We ran DFT-r2SCAN on orthorhombic NiLa [Cmcm] and found that its Drude plasma frequency is 4.43 eV, its square root of the mean-square Fermi velocity is 4.72 ×10⁵ m/s, its interconnect figure of merit ρλ is 12.3 ×10⁻¹⁶ Ω m², its lowest Drude plasma frequency is 3.25 eV, its largest principal plasma frequency is 5.27 eV and its resistivity–mean free path product along the best axis is 9.07 ×10⁻¹⁶ Ω m². We ran DFT-r2SCAN on tetragonal AgRhMg₅ [P4/mmm] and found that its real part ε1 of the complex permittivity for 633 nm light is -12 and its absorptive part ε2 of the complex permittivity for 633 nm light is 11. We ran r2SCAN with HSE06 band edges on a Sn-site vacancy in orthorhombic SnSrS₃ [Pnma] and found that its triple donor level (+3/+2) above Ev is 0.15 eV, its triple donor level (+3/+2) below Ec is 1.46 eV, its transition level (+2/0) above Ev is 0.84 eV, its transition level (+2/0) below Ec is 0.76 eV, its transition level (0/−2) above Ev is 1.30 eV and its transition level (0/−2) below Ec is 0.31 eV. When hexagonal CdMnCs₂Br₆ [P-6m2] (SL with (m, n) = (2, 2)) is calculated with DFT-r2SCAN (remark: not the ground state), the maximum atom-resolved spin moment is 4.604 μB. We ran DFT-r2SCAN on triclinic Zr₁₅Hf₄ScLiO₃₉ [P1] and found that its K0 is 191 GPa. When monoclinic Rh₄GeAs₃ [Pm] is calculated with DFT-r2SCAN, the Im ε_inter at ħω = 0.5 eV is 25, the Im ε_inter at ħω = 0.75 eV is 22, the Im ε_inter at ħω = 1 eV is 20, the Im ε_inter at ħω = 1.25 eV is 21, the Im ε_inter at ħω = 1.5 eV is 19 and the Im ε_inter at ħω = 2 eV is 23. When tetragonal NbTaK₂O₆ [P4mm] is calculated with DFT-r2SCAN, the calculated smallest direct gap including spin–orbit coupling (SOC) is 2.29 eV. When monoclinic UPb₂CaO₆ [P2₁/c] is calculated with DFT-r2SCAN, the bulk/shear modulus ratio is 1.49, the vl is 3.49 km s⁻¹, the transverse elastic wave velocity vt is 2.08 km s⁻¹, the average elastic wave velocity vm is 2.30 km s⁻¹, the ΘD is 273 K and the amorphous limit of the lattice thermal conductivity is 0.68 W m⁻¹ K⁻¹.